First-principles data

Ba2PdAu4Ga3 (space group P-4m2) / r2SCAN / states at the Fermi level per eV per atom of its element (Ba 5d) 0.46 / states at the Fermi level per eV per atom of its element (Pd 4d) 0.24 / states at the Fermi level per eV per atom of its element (Au 5d) 0.093 / states at the Fermi level per eV per atom of its element (Ga 4s) 0.062 / states at the Fermi level per eV per atom of its element (Ga 4p) 0.67
cubic Rb2PtH6(110) (space group Fm-3m, no. 225), 6.0-Å-thick slab / sX-LDA / surface ionization energy 5.8 eV
orthorhombic Ba3PdAs4 (space group Immm, no. 71) / r²SCAN+rVV10 / plasma frequency 1.17 eV / rms Fermi velocity 2.64 ×10⁵ m/s / resistivity times mean free path 103 ×10⁻¹⁶ Ω m² / lowest plasma frequency 0.53 eV / highest plasma frequency 1.73 eV / resistivity times mean free path along best axis 52.0 ×10⁻¹⁶ Ω m²
tetragonal La5ZnAl4 (space group P4/mmm, no. 123) / r2SCAN / unscreened plasma energy of free electrons 3.04 eV / least unscreened plasma energy over polarisations 2.88 eV / lowest plasmon 11.94 eV / plasmonic quality −ε1/ε2 at 633 nm 0.12 / sunlight absorbed by an opaque piece 39 % / daylight through a 10 nm film 17 %
orthorhombic La3SbS6 (space group Cmc21, no. 36), S_Sb / r²SCAN+rVV10 with HSE06 band edges (remark: further charges may be stable) / transition level above valence band (0/-1) 0.71 eV / transition level below conduction band (0/-1) 1.28 eV
tetragonal Mg2RhGa8 (space group P4/mmm, no. 123) / r2SCAN / states at the Fermi level per eV per atom of its element (Rh 4d) 0.37 / states at the Fermi level per eV per atom of its element (Ga 4s) 0.11 / states at the Fermi level per eV per atom of its element (Ga 4p) 0.28
monoclinic La4N2Se3(110) (space group C2/c, no. 15), terminated by LaN over Se / r²SCAN+rVV10 / surface energy 1.0 J/m2
HfO2 with an AlPb metal gate / r2SCAN (remark: a learned potential made the glass) / work function of the parted electrode 4.04 eV / unrelaxed work of separation 1.16 J/m²